HSE06 gives glassy Si0.59Sr0.28Al0.13O1.183N0.315 (remark: a learned potential made the glass) a computed gap with tail states of 4.419 eV.